Simulation summary

With r2SCAN, we obtain for CoFe₂Ni₄(110) (space group I4/mmm, No. 139) (7.0-Å-thick slab) a calculated electronic band gap of 0.00 eV. Calculations on IrNiTaV (space group Pmmm, No. 47) with r2SCAN yield a magnetization M of 0.00 μB/atom. With r²SCAN+rVV10, we obtain for the HfO₂ (010) [Pbca]/tetragonal SrCu₂O₂ (100) interface a work of interfacial separation of 1.79 J/m², a shortest interatomic distance across the interface of 1.84 Å and an interface dipole Δ of 2.12 eV. With r²SCAN+rVV10, we obtain for C₁₀H₈Cl₄N₂Zn (space group P1̄, No. 2) an E_f of -0.22 eV/atom. Calculations on FeIrO₆Y (space group P3̄1c, No. 163) with r²SCAN+U yield a dNN(Ir–O) of 1.94 Å, a dNN(Fe–O) of 2.05 Å and a dNN(Y–O) of 2.23 Å. Calculations on FrCo2F6 (space group Imma) with r²SCAN+U yield a ΔE_hull of 0.0 meV per atom, a density of 5.36 g/cm³ and a heat of formation with spin-orbit effects included of -2.476 eV/atom. With PET-OMat-S (machine-learned potential), we obtain for Mg₅Pt₃ (space group Cmmm, No. 65) a lowest Γ-point phonon frequency excluding acoustic modes (imaginary reported as negative) of 54.39 cm^-1. With PBEsol, we obtain for Mn₂NiZn₃ (space group P4/mmm, No. 123) a calculated electronic band gap of 0.00 eV. Calculations on Ti2PdPtGe2 (space group Pm) with r²SCAN shifted to the HSE06 gap yield a calculated onset–gap separation (E_onset − E_gap) of 0.64 eV, a direct-transition absorption onset at α = 10 × 10⁴ cm⁻¹ of 2.09 eV, an α_dir(589 nm) of 11 per μm and an ideal PCE at 0.5 μm absorber thickness (direct transitions only) of 17.4 %. With r²SCAN+U, we obtain for GaNiO₃ (space group P1̄, No. 2) an electron effective mass along a direction 29° from [001] of 1.6 mₑ, an electron effective mass me* at 42° from a of 2.7 mₑ and an electron effective mass at 29° from the normal to the ac plane of 18 mₑ. Calculations on Au₆Ba₂Sr (space group P6/mmm, No. 191) with r2SCAN yield an average Bader charge of Ba of 1.37 e, an average Bader charge of Sr of 1.49 e and an average Bader charge of Au of -0.71 e. Calculations on Zn3Ni4Sb2O12 (space group C2/c) with r²SCAN+U yield an electric field gradient (EFG) Vzz at antimony nuclei of -6.66 ×10²¹ V/m², an asymmetry parameter of the electric field gradient at Sb of 0.24, a magnitude of the Sb quadrupole coupling constant of 87.5 MHz and a position of the highest-frequency peak in the antimony NQR spectrum of 25.9 MHz. With r²SCAN with hybrid band edges, we obtain for amorphous Ta0.8Ti0.2O2.4 on 4H-SiC (remark: a learned potential made the glass; this method failed a lab check: barrier for electrons) a barrier height for electrons going from the semiconductor to the insulator of 0.196 eV. Calculations on melt-quenched amorphous Ga₈Sb₄₈Te₄₄ (at.%) with r²SCAN+rVV10 (remark: a learned potential made the glass) yield a phonon heat capacity Cv(500 K) in the harmonic approximation of 0.206 kJ/(kg K) and a phonon heat capacity Cv(600 K) in the harmonic approximation of 0.206 kJ/(kg K). With HSE06, we obtain for La2Lu2S4TeSe (space group C2) (remark: doubtful: the cell and its end members may not have kept one structure) a mixing enthalpy with respect to C2/m Lu₄S₄TeSe and C2/m La₄S₄TeSe of 26.51 meV per atom. With BEEF-vdW, we obtain for hexagonal HoMnO₃ (space group P6₃cm, No. 185) a length of lattice vector a of 6.169 Å and a lattice parameter c of 11.526 Å. As measured, it has a = 6.142, c = 11.42 Å (hexagonal).